When the (100) surface of ZrCoCu2 [I4/mmm] (5.4 Å film) is calculated with HSE (remark: doubtful: it includes the strain energy of another functional's geometry), the surface energy per unit area is 1.35 J/m^2.

When C19H16AuClN2 [Cc] is calculated with HSE, the computed direct gap Eg^dir is 3.73 eV, the computed energy gap including spin-orbit interaction is 3.68 eV and the computed SOC-corrected minimum direct gap is 3.72 eV.

We ran r2SCAN+rVV10 on Fm-3m MgS(100) on a P4_2/nmc HfO2(101) substrate, lattice match 4 and found that its work per unit area to separate the interface into two free surfaces is 0.745 J/m^2, its shortest interatomic distance across the interface is 2.01 Å and its interface dipole is -0.340 eV.

We ran r2SCAN+rVV10 on Pm-3m YZn(100) on a P-3m1 CaO2H2(0001) substrate, lattice match 2 and found that its shortest interatomic distance across the interface is 2.32 Å and its interface dipole is 2.97 eV.

When chalcopyrite CuBS2 is calculated with r²SCAN, the thermal-expansion term (dE_g/dT)_TE at 300 K is -0.09 meV/K, the ΔEg from zero-point lattice expansion is 1 meV and the ΔEg(300 K) from thermal expansion (incl. zero-point) is -22 meV.

We ran GGA-PBEsol on Ti2Al [P6_3/mmc, #194] and found that its average volume per atom is 16.1 Å³ per atom.

When AcPtAl2Ge [I4mm, #107] is calculated with r²SCAN, the bare plasma frequency ωpl is 3.79 eV, the rms electron group velocity at EF is 6.68 ×10⁵ m/s, the product of resistivity and mean free path is 23.7 ×10⁻¹⁶ Ω m², the smallest principal plasma frequency is 3.40 eV, the largest intraband plasma frequency is 3.97 eV and the product of bulk resistivity and mean free path (ρ0λ) along the optimal axis is 22.9 ×10⁻¹⁶ Ω m².

When Co2SnGe [P21/c] is calculated with r²SCAN, the CIE L* is 72, the CIE a* is 3, the color parameter b* is 2 and the CIE 1976 a,b chroma is 3.